Simulation summary

1. NbCoSr4O8 [Cmmm, no. 65]: r²SCAN+U vibrational free energy at 50 K 59 meV atom⁻¹, vibrational free energy at 100 K 57 meV atom⁻¹, vibrational free energy at 200 K 47 meV atom⁻¹, vibrational free energy at 298 K 28 meV atom⁻¹, vibrational free energy at 600 K -66 meV atom⁻¹, vibrational free energy at 1000 K -248 meV atom⁻¹